DFT results

| crystal | space group | theory | result |
|---|---|---|---|
| trigonal Sr2TeCl2 | #164 | r²SCAN+rVV10 | principal EFG component Vzz at the Sr site 0.82 ×10²¹ V/m²; strontium electric field gradient (EFG) asymmetry parameter 0.00; modulus of the strontium nuclear quadrupole coupling e²Qq/h 6.03 MHz; highest-frequency Sr NQR line 1.00 MHz; principal EFG component Vzz at the Te site -0.81 ×10²¹ V/m²; tellurium electric field gradient (EFG) asymmetry parameter 0.00 |
| Y6Bi2SbSe3 | C2/m | r²SCAN+rVV10 | principal EFG component Vzz at the Bi site 4.10 ×10²¹ V/m²; bismuth electric field gradient (EFG) asymmetry parameter 0.07; modulus of the bismuth nuclear quadrupole coupling e²Qq/h 41.8 MHz; highest-frequency Bi NQR line 6.96 MHz; principal EFG component Vzz at the Sb site 2.55 ×10²¹ V/m²; antimony electric field gradient (EFG) asymmetry parameter 0.05 |
| YScAgAu | P4mm | DFT (r2SCAN) | principal EFG component Vzz at the Y site -3.06 ×10²¹ V/m²; yttrium electric field gradient (EFG) asymmetry parameter 0.00; principal EFG component Vzz at the Sc site 0.96 ×10²¹ V/m²; scandium electric field gradient (EFG) asymmetry parameter 0.00; modulus of the scandium nuclear quadrupole coupling e²Qq/h 5.13 MHz; highest-frequency Sc NQR line 1.10 MHz |
| cubic Cs2SrGeCl6 | #225 | r²SCAN+rVV10 | principal EFG component Vzz at the Cs site 0.00 ×10²¹ V/m²; principal EFG component Vzz at the Sr site 0.00 ×10²¹ V/m²; principal EFG component Vzz at the Ge site 0.00 ×10²¹ V/m²; principal EFG component Vzz at the Cl site 6.55 ×10²¹ V/m²; chlorine electric field gradient (EFG) asymmetry parameter 0.00; modulus of the chlorine nuclear quadrupole coupling e²Qq/h 12.9 MHz |